Computed values

compound & symmetry & case & experiment & method & remark & result \\
\hline
CaV$_{2}$O$_{4}$ & No. 11 & - & - & r2SCAN+U & - & bulk modulus B$_{0}$ 132 GPa \\
Ca3LaAu4 & Im-3m & neutral La-on-Au antisite, 32-atom cell, from the pure elements & - & MACE-MPA-0 (machine-learned potential) & - & energy of formation 2.5 eV \\
ordered Ba$_{0.8}$Sr$_{0.2}$Zn & No. 123 & - & - & r2SCAN & - & average Bader volume per Ba atom 31.2 Å^3; average Bader volume per Sr atom 22.6 Å^3; average Bader volume per Zn atom 36.5 Å^3 \\
Sr2PdAu3Al4 & P-4m2 & - & - & r2SCAN & - & worst-axis resistivity scaling figure of merit ρ$_{0}$ × λ 27.0 ×10⁻¹⁶ Ω m² \\
C7H6AgI2NS & P21/c & - & - & r2SCAN+rVV10 & - & average volume per atom 15 Å3/atom \\
Pu(OH)2Br & P21/m & - & - & r2SCAN+U & - & Pu-site μ$_{spin}$ magnitude (incl. SOC) 4.33 Bohr magnetons \\
Rb$_{2}$Pu$_{2}$HfSe$_{6}$ & No. 12 & - & - & HSE06 & - & calculated VBM–CBM gap 1.6 eV \\
Tb$_{2}$Ni$_{2}$Zn & No. 71 & - & - & r2SCAN & - & unscreened Drude ħω_p 3.86 eV; unscreened plasma energy (minimum over polarisation directions) 2.96 eV; lowest plasmon energy 13.54 eV; total solar absorptance of an opaque surface 40 %; VLT (10 nm film) 22 %; width of the energy range where the principal components of Re ε differ in sign 0.00 eV \\
Ta$_{2}$Te$_{3}$ & No. 12 & - & - & r2SCAN+rVV10 & - & ΔH$_{f}$ -0.4 eV/atom \\
SrLaZn$_{10}$ & No. 47 & - & - & r2SCAN & - & interband part of Im ε(ω) at a photon energy of 0.5 eV 75; interband part of Im ε(ω) at a photon energy of 0.75 eV 39; interband part of Im ε(ω) at a photon energy of 1 eV 24; interband part of Im ε(ω) at a photon energy of 1.25 eV 25; interband part of Im ε(ω) at a photon energy of 1.5 eV 29; interband part of Im ε(ω) at a photon energy of 2 eV 27 \\
L12 FePt3 & Pm-3m & +1.6% biaxial strain in the (001) plane, other dimensions held & unstrained FePt3 (disordered fcc, Fm-3m): saturation moment per atom = 1 μB (disordered by cold working, low temperature) & PBEsol & not the ground state & total magnetic moment per atom 1.1 Bohr magnetons per atom \\
Mo$_{4}$S$_{7}$ & No. 6 & - & - & r2SCAN+rVV10 & - & density 4.88 g/cm³; energy relative to competing phases 60 meV atom⁻¹; E$_{coh}$ 5.03 eV/atom \\